{"formula": "FeIn(BO3)2", "sg": "R-3", "xc": "r2SCAN+U", "mass density [g/cc]": 4.91, "formation energy ΔEcp relative to the most competing phases [meV/atom]": 3}
{"formula": "Rb3KPo2", "sg": "P-4m2", "xc": "r2SCAN+rVV10 shifted to the HSE06 gap", "refractive index extrapolated to infinite wavelength": 1.96, "high-frequency dielectric constant": 3.86, "n at 589 nm": 2.17, "long-wavelength birefringence": 0.000, "birefringence Δn at 589 nm": 0.001, "direct absorption edge (α = 1 μm⁻¹) [eV]": 2.39}